First-principles data

KLi2ReBr8 (P-1) by r2SCAN+rVV10 → energy above hull 63 meV/atom, cohesive energy 3.05 eV/atom, states at Fermi level 0.04 per eV per atom, unenhanced Sommerfeld coefficient 1.1 mJ/(mol K²), density 4.35 g/cm³, formation energy with spin-orbit coupling -1.044 eV/atom
Ti5Co3Al2 (P4/mmm) by PBEsol+DMFT → electronic heat capacity coefficient γ 40.09 mJ/(mol K²)
Fe2Cu4Al5In3 (C2) by PBEsol+DMFT → electronic heat capacity coefficient γ 57.01 mJ/(mol K²)
Heusler Fe2TiSn (Fm-3m) by r2SCAN → isochoric heat capacity (50 K) 18.4 J/(mol K), isochoric heat capacity (100 K) 55.6 J/(mol K), isochoric heat capacity (200 K) 84.8 J/(mol K), isochoric heat capacity (298 K) 92.4 J/(mol K), isochoric heat capacity (600 K) 98.0 J/(mol K), isochoric heat capacity (1000 K) 99.2 J/(mol K)